First-principles data

Task: estimate the r2SCAN+U result for Li$_4$Ni$_3$FeP$_4$O$_{16}$ [Pm, no. 6].
Answer: formation enthalpy -2.29 eV per atom

Task: estimate the r²SCAN result for Mg$_4$N$_2$Se [Cmcm, no. 63].
Answer: lowest ω$_{opt}$(Γ) (< 0 if imaginary) 98.09 cm-1, directionally averaged lattice thermal conductivity κ$_L$ at 300 K 3.959 W/(m·K) and average κ$_L$ at 300 K (isotopically pure) 4.020 W/(m·K)

Task: estimate the HSE12 result for Al$_8$Si [I4/mmm, no. 139] (remark: doubtful).
Answer: density of electronic states g(E) within roughly 0.2 eV on either side of the Fermi level 0.351 states/eV per atom

Q: What does r2SCAN+rVV10 give for rhombohedral NiS(11$\bar{2}$0)/orthorhombic P(010)?
A: The shortest distance across the interface is 2.17 Å.

Q: What does r²SCAN give for Ta2NiSi [Amm2]?
A: The Drude plasma energy ħΩ_p is 3.87 eV, the rms electron group velocity at E$_F$ is 3.44 ×10⁵ m/s, the ρ·λ is 12.6 ×10⁻¹⁶ Ω m², the smallest principal plasma frequency is 3.35 eV, the plasma frequency along the direction where it is highest is 4.34 eV and the ρλ product along the best axis is 9.61 ×10⁻¹⁶ Ω m².

Q: What does r²SCAN give for Sr2Zn3GaGe4 [P-4m2]?
A: The colour parameter L* is 78, the CIELAB a* is 0.00, the b* (CIELAB color) is -1 and the CIELAB chroma is 1.

Task: estimate the r2SCAN+U shifted to the HSE06 gap result for Ba6Mn5O16 [Cmce].
Answer: index of refraction along a at a wavelength of 589 nm 2.19, b-axis refractive index at 589 nm 2.28 and refractive index n$_c$ at 589 nm 2.28

Task: estimate the r²SCAN result for zinc-blende beryllium selenide.
Answer: specific heat c at T = 300 K 0.455 J/(g K)

Task: estimate the r2SCAN+rVV10 result for C$_{24}$H$_{34}$N$_4$O$_6$ [P$\bar{1}$, no. 2].
Answer: electron effective mass along [1$\bar{1}$0] 1.4 m0 and effective mass of electrons at an angle of 10° to [110] 4.8 m0

Task: estimate the SG4 result for CuAuCaGe$_2$ [I$\bar{4}$m2, no. 119].
Answer: calculated bandgap energy 0.00 eV

Task: estimate the r2SCAN with spin–orbit coupling result for TaCu$_3$Te$_2$Se$_2$ [Cmm2, no. 35].
Answer: Seebeck coefficient along a at zero doping and T = 900 K 264 uV/K, b-axis Seebeck coefficient α$_b$ (undoped, T = 900 K) 248 uV/K and intrinsic Seebeck coefficient along the c axis at 900 K 187 uV/K

Q: What does r2SCAN+D3(BJ) give for AlIn$_2$TeSe$_2$ [Cm, no. 8]?
A: The cell volume per atom is 30.0 Å^3/atom.

Task: estimate the r2SCAN+U result for Cs$_2$Np$_3$O$_{14}$Se$_2$ [P$\bar{1}$, no. 2].
Answer: magnitude of the Np spin magnetic moment with spin-orbit coupling 0.74 μB and net μ$_{spin}$ (SOC) 0.93 μB per formula unit

Task: estimate the r²SCAN result for Sr2MgMoO6 [P21/c].
Answer: energy above the ground-state hull 0.0 meV per atom, E$_{coh}$ 5.70 eV per atom and density ρ 5.28 g cm⁻³

Task: estimate the r²SCAN result for Pd$_2$Sc$_2$Ge$_3$ [Cmcm, no. 63].
Answer: Drude plasma energy ħΩ_p 2.53 eV, rms electron group velocity at E$_F$ 2.97 ×10⁵ m/s, ρ·λ 26.1 ×10⁻¹⁶ Ω m², smallest principal plasma frequency 1.96 eV, plasma frequency along the direction where it is highest 3.22 eV and ρλ product along the best axis 17.9 ×10⁻¹⁶ Ω m²

Q: What does r²SCAN give for AgCuPt [I4mm, no. 107]?
A: The Fermi-level DOS projected onto Pt 5d orbitals (per eV per Pt atom) is 0.43, the Fermi-level DOS projected onto Cu 3d orbitals (per eV per Cu atom) is 0.15 and the Fermi-level DOS projected onto Ag 4d orbitals (per eV per Ag atom) is 0.058.

Q: What does r2SCAN+U give for FeSr$_3$Sb$_2$O$_9$ [C2/m, no. 12]?
A: The average QTAIM atomic volume of Sr is 16.4 Å3, the average QTAIM atomic volume of Fe is 8.7 Å3, the average QTAIM atomic volume of Sb is 8.6 Å3 and the average QTAIM atomic volume of O is 13.3 Å3.

Task: estimate the r²SCAN result for Al$_2$Ga$_2$Mg$_3$ [Immm, no. 71].
Answer: EFG V$_{zz}$ (Ga) 7.06 ×10²¹ V/m², η$_Q$(Ga) 0.26, Ga quadrupolar coupling constant C$_Q$ (absolute value) 29.2 MHz, highest nuclear quadrupole resonance frequency of gallium 14.8 MHz, EFG V$_{zz}$ (Al) 1.39 ×10²¹ V/m² and η$_Q$(Al) 0.41

Q: What does r2SCAN+rVV10 give for Ge$_{28}$Ga$_{19}$Se$_{53}$ glass (remark: a learned potential made the glass)?
A: The density ρ is 4.78 g cm⁻³.

Task: estimate the r2SCAN+rVV10 result for Hg2CdTe2S [Cmc21].
Answer: calculated bandgap energy 0.21 eV

Q: What does GGA-PBEsol give for GaAl3N4 [P-43m] (+1.5% biaxial strain in the (001) plane, other dimensions held)?
A: The strain-induced change in total energy is 6.018 meV per atom and the mean in-plane stress (negative in compression) is 6.206 GPa.

Q: What does r²SCAN give for BiTiSb [Ima2, no. 46]?
A: The EFG V$_{zz}$ (Ti) is -2.70 ×10²¹ V/m², the η$_Q$(Ti) is 0.02, the Ti quadrupolar coupling constant C$_Q$ (absolute value) is 16.2 MHz, the highest nuclear quadrupole resonance frequency of titanium is 3.46 MHz, the EFG V$_{zz}$ (Bi) is -52.1 ×10²¹ V/m² and the η$_Q$(Bi) is 0.25.

Q: What does r²SCAN give for MgTaB4 [Immm] (remark: metallic, and in good metals electrons carry most of the heat)?
A: The B/G is 1.08, the speed of sound (longitudinal) is 8.40 km/s, the transverse elastic wave velocity v$_t$ is 5.41 km/s, the Debye velocity is 5.94 km/s, the Debye temp. is 845 K and the minimum lattice thermal conductivity is 2.4 W/(m·K).

Q: What does r2SCAN+rVV10 give for Ba$_2$P$_7$I [P2$_1$/m, no. 11]?
A: The elastic modulus c$_{11}$ is 61.2 GPa, the elastic modulus c$_{12}$ is 14.9 GPa, the elastic modulus c$_{13}$ is 27.3 GPa, the elastic modulus c$_{22}$ is 58.9 GPa, the elastic modulus c$_{23}$ is 16.7 GPa and the elastic modulus c$_{33}$ is 60.9 GPa.

Q: What does r²SCAN give for Rh$_2$MgLaSi$_2$ [P$\bar{3}$m1, no. 164]?
A: The average La Bader charge is 1.55 e, the average Mg Bader charge is 1.61 e, the average Rh Bader charge is -1.37 e and the average Si Bader charge is -0.21 e.

Task: estimate the r²SCAN result for NASICON-type lithium indium phosphate [R$\bar{3}$, no. 148].
Answer: position of the strongest infrared absorption band 1029 cm-1, intensity of the strongest infrared line 1953 km/mol, combined IR intensity of all vibrational modes 13281 km/mol and highest polar longitudinal optical phonon frequency 1282 cm-1

Task: estimate the r2SCAN+U result for UNaBr$_5$ [C2/c, no. 15].
Answer: magnitude of the U spin magnetic moment with spin-orbit coupling 1.85 μB

Task: estimate the r²SCAN result for gurimite (barium orthovanadate) (at 300 K).
Answer: phonon frequency below which 50% of the heat is carried 66 cm-1 and phonon frequency below which 90% of the heat is carried 363 cm-1

Q: What does r²SCAN give for In$_2$YTe$_2$S$_2$ [Cm, no. 8]?
A: The lowest ω$_{opt}$(Γ) (< 0 if imaginary) is 14.76 cm-1.

Task: estimate the r2SCAN+rVV10 result for cubic InP(111)B/rhombohedral Bi$_2$Te$_2$Se(0001).
Answer: work of separation W$_{sep}$ 0.370 J m-2, shortest distance across the interface 3.26 Å and interface dipole barrier 0.319 eV

Task: estimate the HSE06 with spin–orbit coupling result for Al$_4$CdSb$_4$S [R3m, no. 160].
Answer: σ/τ at zero doping and T = 600 K 3.6e-05 ×10¹⁸ per Ω m s and σ/τ at zero doping and T = 900 K 0.0025 ×10¹⁸ per Ω m s

Task: estimate the r2SCAN with HSE06 band edges result for F at the Se position in HgCu$_2$SiSe$_4$ [Pmn2$_1$, no. 31] (site 4b at 0.23 0.16 0.36).
Answer: (+1/0) thermodynamic transition level above the valence band edge 1.04 eV and (+1/0) thermodynamic transition level below the conduction band edge 0.01 eV